Simulation summary

When a neutral Y vacancy in Y3NiIn3Si2 (space group P31m) (27-atom cell, from the pure elements) is calculated with r²SCAN+SOC (remark: doubtful: it includes the strain energy of another functional's geometry), the defect formation energy is 2.77 eV.

We ran GGA-PBEsol on a neutral Zn-on-Co antisite in Co2ZnSn4 (space group R-3m) (28-atom cell, from the pure elements) and found that its defect formation energy is 0.61 eV.

We ran PET-OMat-S (machine-learned potential) on neutral aluminum on the zirconium site (14-fold site) in Al2FeZr6 (space group P-62m) (27-atom supercell, referenced to the pure elements) and found that its defect formation energy is -0.23 eV.

We ran r²SCAN+rVV10 on a neutral vacant selenium site in NaCl-type SnSe (Se-rich) and found that its defect formation energy is 2.15 eV.

We ran r²SCAN on a neutral vacant cobalt site in Co4YB (space group P6/mmm) (Wyckoff 2c, x = 1/3, y = 2/3, z = 0, Co-rich growth) and found that its defect formation energy is 1.24 eV.

When a neutral vacant tellurium site (site 6 of 6) in ZnHgCdTe3 (space group P3m1) (36-atom supercell, referenced to the pure elements) is calculated with HSE, the defect formation energy is 2.58 eV.

When a neutral vacant bismuth site in BiSBr (space group P2_1/m) (24-atom supercell, referenced to the pure elements) is calculated with r²SCAN+D3(BJ), the defect formation energy is 3.32 eV.

When a neutral Lu vacancy in LuCuO3 (space group Pnma) (Lu-rich) is calculated with r²SCAN, the defect formation energy is 13.38 eV.